First-principles data

| Compound | Symmetry | Theory | Remark | Result |
|---|---|---|---|---|
| C3OsTa4 | P63/mmc | PBE | - | net magnetic moment 0.00 μB/formula unit |
| Nd2ZnVO6 | P4/mmm | PBEsol | another spin order may be lower | total magnetic moment 6.89 μB/formula unit |
| Pa3RhRu2Sn3 | P-62m | r²SCAN | - | net magnetic moment 1.21 μB/formula unit |
| HfTi3C4 | Pm-3m | r²SCAN | - | total magnetic moment 0.00 μB/formula unit |